Q: What does HSE06 hybrid DFT give for interstitial N (N(i)) diffusion in hexagonal lanthanum sesquioxide (charge state +3)?
A: The migration energy barrier E_m parallel to the (0 0 1) plane is 0.49 eV.

Task: estimate the HSE06 hybrid DFT result for interstitial K (K(i)) diffusion in bixbyite yttrium sesquioxide (charge state +1) (remark: this method missed its lab check).
Answer: migration barrier in all three dimensions 1.51 eV

Task: estimate the r2SCAN meta-GGA result for Si-vacancy-assisted migration of Si-site S in diamond-cubic elemental silicon (charge state 0) (remark: By r2SCAN's final energies the form with 2 unpaired electrons is 0.03 eV lower, but its own barrier failed a test; By HSE06's final energies the form with 2 unpaired electrons is 0.12 eV lower, but its own barrier failed a test; this method missed its lab check).
Answer: migration barrier in all three dimensions 2.07 eV

Q: What does r2SCAN meta-GGA give for interstitial Ga (Ga(i)) diffusion in anatase titanium(IV) oxide (charge state +3)?
A: The energy barrier for three-dimensional migration is 0.87 eV.

Q: What does r²SCAN on a learned potential's paths give for interstitial Mg (Mg(i)) diffusion in orthorhombic magnesium selenite (Pnma, No. 62) (ion charge: 2, path: the easiest)?
A: The migration energy barrier is 0.51 eV.

Task: estimate the RPA+ on HSE06's orbitals result for Hf-vacancy-assisted migration of Hf-site Si in monoclinic hafnium(IV) oxide (charge state -4) (remark: this method missed its lab check).
Answer: E_mig for diffusion along [1 -1 -1] 4.95 eV

Q: What does r²SCAN on a learned potential's paths give for vacancy-mediated Ca self-diffusion in tetragonal Ru2CaP2 (I4/mmm, No. 139) (path: the easiest)?
A: The migration energy barrier is 2.09 eV.

Q: What does HSE06 hybrid DFT give for interstitial Cu (Cu(i)) diffusion in corundum aluminum(III) oxide (charge state +1) (remark: this method missed its lab check)?
A: The energy barrier for diffusion within the (0 0 1) plane is 1.87 eV.

Q: What does r2SCAN meta-GGA give for Sn migration by the vacancy mechanism in Ni (Fm-3m) (fcc, on Ni's site, paired with a vacancy of Ni)?
A: The energy barrier for three-dimensional migration is 1.39 eV, the maximum saddle-point energy of jumps in which the solute moves is 0.70 eV, the Q_d is 2.49 eV, the monovacancy formation energy is 1.52 eV and the solute-vacancy binding energy (positive = attractive) is 0.42 eV.
When Ni (Fm-3m) is measured, the activation energy of diffusion is 2.5151 eV (polycrystal, for Sn, within the grain (volume diffusion)).

Q: What does r²SCAN on a learned potential's paths give for interstitial Sr (Sr(i)) diffusion in cubic ZrSr6O8 (Fm-3m, No. 225) (ion charge: 2, path: the easiest)?
A: The migration energy barrier is 2.94 eV.

Q: What does r²SCAN+rVV10 on a learned potential's paths give for Te migration by the interstitial mechanism in Cd7ZnTe8 (F-43m) (path: the easiest)?
A: The migration energy barrier is 0.34 eV.

Task: estimate the r2SCAN meta-GGA result for interstitial Ge (Ge(i)) diffusion in zinc-blende aluminium arsenide (charge state 0).
Answer: energy barrier for three-dimensional migration 0.68 eV